{"compound": "orthorhombic Sc3Co2Ge3", "space_group": "Cmcm, No. 63", "method": "r2SCAN meta-GGA", "interband ε2 (3 eV)": 14, "interband ε2 (5 eV)": 9.1}
{"compound": "AgBi2Se3Cl", "space_group": "P21/m", "system": "Ag vacancy", "method": "HSE06 hybrid DFT", "transition level above valence band (+1/-1) [eV]": 0.16, "transition level below conduction band (+1/-1) [eV]": 0.94}
{"compound": "rhombohedral AgAl3(BO3)4", "space_group": "R32, No. 155", "method": "r2SCAN meta-GGA", "resistivity times mean free path along worst axis [×10⁻¹⁶ Ω m²]": 310, "spin polarisation of current [%]": -100}
{"compound": "orthorhombic Ba2MgBiSb", "space_group": "Cmc2_1, No. 36", "method": "r²SCAN+SOC", "remark": "The undoped crystal's own electrons and holes change the coefficient by 10 μV/K or more up to 10¹⁸ per cm³ at 900 K, and the second set's often at heavier doping and lower temperature too. Those values hang on the gap, and on giving electrons and holes the same relaxation time. r2SCAN usually makes a gap too narrow. HSE06 gives these bands a gap of 0.82 eV", "undoped conductivity over relaxation time (600 K) [×10¹⁸ per Ω m s]": 0.0034, "undoped conductivity over relaxation time (900 K) [×10¹⁸ per Ω m s]": 0.064}
{"compound": "AlSb (aluminium antimonide)", "method": "the study of doping limits (r²SCAN+rVV10, against HSE06's band edges)", "n-type doping limit below the conduction-band bottom [eV]": 0.00, "p-type doping limit above the valence-band top [eV]": -0.56}
{"compound": "CsCrP2Se5S2", "space_group": "C2", "method": "r²SCAN+rVV10", "band centre from the valence band top (filled shells, Se 4p) [eV]": -2.34, "electrons per atom (filled shells, S 3p)": 4.6, "band centre from the valence band top (filled shells, S 3p) [eV]": -2.74}
{"compound": "tetragonal Mo4Cr3", "space_group": "I4/mmm, No. 139", "method": "r2SCAN meta-GGA", "formation energy [eV per atom]": 0.14}
{"compound": "ZnSe (zinc(II) selenide)", "system": "Se 3d5/2 photoelectron line", "method": "HSE06 hybrid DFT", "binding energy from the valence band top [eV]": 52.57}